| crystal | space group | method | result |
|---|---|---|---|
| hcp Pd | P6₃/mmc, hexagonal | DFT-r2SCAN | conventional cell volume 30.12 Å³; number of atoms in the cell 2 |
| TiAu₂Al | Fm3̄m, cubic | PET-OMAD-S (machine-learned potential) | volume of the conventional unit cell 258.8 Å³; number of formula units Z 4; volume per atom 16.18 Å³ |
| K₂BeC₆H₃ | P3̄c1, trigonal | r2SCAN+rVV10 | unit cell volume (Z = 2) 304.6 Å³ |
| AgCd2GaSe4 | Cm | r2SCAN+rVV10 | unit cell volume 423.2 Å³; number of formula units Z 2; volume per atom 26.45 Å³ |
| K₄LiGaF₈ | C2/m, monoclinic | DFT-PBE | unit cell volume (28 atoms) 445.8 Å³; volume per atom 15.92 Å³ |
| Cs₅GdS₄ | P4̄2₁c, tetragonal | DFT-PBE | unit cell volume 1015 Å³; number of atoms in the cell 20 |
| ZrMo₄C₄ | C2/m, monoclinic | PBE0 | volume of the unit cell (Z = 2) 211.7 Å³ |
| CsK3Cl8F4 | I4/mmm | PET-MAD-S 1.6 (machine-learned potential) | volume of the unit cell (32 atoms) 832.4 Å³ |